Simulation summary

BiNa2PuS4 [P2/m]
functional: r²SCAN
⟨q_Bader⟩(Na): 0.87 e
⟨q_Bader⟩(Bi): 1.38 e
⟨q_Bader⟩(Pu): 1.83 e
⟨q_Bader⟩(S): -1.23 e

FeTe2 [C2/m]
functional: r²SCAN
Fe 3d partial density of states at the Fermi level per eV per Fe atom: 0.78
Te 5s partial density of states at the Fermi level per eV per Te atom: 0.013
Te 5p partial density of states at the Fermi level per eV per Te atom: 0.29

AlLaRu [Pnma]
functional: r²SCAN
formation enthalpy: -0.51 eV/atom

NaNb3O8 [Pmmn]
functional: r²SCAN
strongest IR peak position: 515 cm-1
integrated intensity of the strongest infrared absorption band: 4764 km/mol
summed IR intensity ΣI_IR: 15707 km/mol
highest longitudinal-optic (LO) polar mode frequency: 1003 cm-1